DFT results

Calculations on La12Ga6C (R-3) with r2SCAN yield a states at the Fermi level per eV per atom of its element (La 5d) of 0.55, a states at the Fermi level per eV per atom of its element (La 4f) of 0.078, a states at the Fermi level per eV per atom of its element (Ga 4s) of 0.020, a states at the Fermi level per eV per atom of its element (Ga 4p) of 0.44 and a states at the Fermi level per eV per atom of its element (C 2p) of 0.067. Calculations on Au3TaSeTe3 (R3m) with optB88-vdW yield a calculated smallest direct gap of 0.984 eV.